{"formula": "Cs₃AlBi₂", "sg": "Ibam", "xc": "r²SCAN+rVV10", "occupied Bi 6p band center relative to the valence band maximum [eV]": -1.25}
{"formula": "Ba2BiInS5", "sg": "Cmc21", "xc": "r²SCAN+rVV10", "occupied In 5s band center relative to the valence band maximum [eV]": -6.25, "indium 5p occupation number per atom": 1.6, "sulfur 3p occupation number per atom": 5.0, "occupied S 3p band center relative to the valence band maximum [eV]": -1.81}
{"formula": "CsNaTl₂I₄", "sg": "P2/m", "xc": "r²SCAN+rVV10", "occupied I 5p band center relative to the valence band maximum [eV]": -1.41}
{"formula": "Rb₂BaNp₂S₇", "sg": "I4/mmm", "xc": "r²SCAN+rVV10", "occupied Np 5f band center relative to the valence band maximum [eV]": -1.40, "sulfur 3p occupation number per atom": 4.6, "occupied S 3p band center relative to the valence band maximum [eV]": -2.19}
{"formula": "Cs₃Pb₂I₇", "sg": "I4/mmm", "xc": "r²SCAN+rVV10", "occupied I 5p band center relative to the valence band maximum [eV]": -1.64}
{"formula": "Na₃Tl₃MnCl₈", "sg": "R-3m", "xc": "r²SCAN+U+rVV10", "occupied Cl 3p band center relative to the valence band maximum [eV]": -1.93}